According to PBEsol, Ni7Pb (space group Fm-3m, cubic) (remark: another spin order may be lower) has a magnetic moment of 2.52 μB/formula unit.

According to r2SCAN+rVV10, SrB2O4 (space group C2/c, monoclinic) has a total magnetic moment of 0.00 μB per formula unit.

According to r2SCAN+rVV10, RaZn3Se4 (space group P3121) has a net magnetic moment of 0.00 μB per formula unit.

According to r2SCAN, BaZnSb2 (space group P4/nmm, tetragonal) has a net magnetic moment of 0.00 μB per formula unit.

At the r2SCAN level, Zr2PdCu (space group Amm2) shows a total magnetic moment of 0.00 μB per formula unit.

According to HSE06, DyBiO2Cl2 (space group P4mm, tetragonal) (remark: 4f moments left out) has a total magnetization of 0.00 μB per formula unit.

According to r2SCAN, Sm4Cd3 (space group R-3, rhombohedral) (remark: 4f moments left out) has a total magnetization of 1.90 μB per formula unit.

At the r2SCAN level, CoSnF6 (space group R-3) shows a total magnetization of 0.00 μB per formula unit.

According to r2SCAN+U, FeGeIrO6 (space group P-31c, trigonal) has a magnetic moment per formula unit of 3.00 μB.

At the r2SCAN level, Ni2TaAl (space group P63/mmc, hexagonal) shows a net moment per formula unit of 0.18 μB.

According to WC, TiFeRhGe (space group F-43m, cubic) (remark: other calculations of this phase find no net moment) has a total spin moment of 1.00 μB per formula unit.

At the r2SCAN+rVV10 level, Au5Ge2As3 (space group Pnma, orthorhombic) shows a net moment of 0.00 μB/formula unit.

According to r2SCAN, thorutite (ThTi2O6) has a total magnetic moment of 0.00 μB/formula unit.

At the r2SCAN+rVV10 level, C5H10Cl3MoO2 (space group P-1, triclinic) shows a magnetic moment of 1.00 μB per formula unit.

At the r2SCAN+SOC level, FePt (space group Pm-3m, cubic) (remark: not the ground state) shows a total magnetic moment of 3.61 μB/formula unit.

According to vdW-DF-cx, Pb4Bi2Se (space group R-3m) has a magnetic moment per formula unit of 0.00 μB.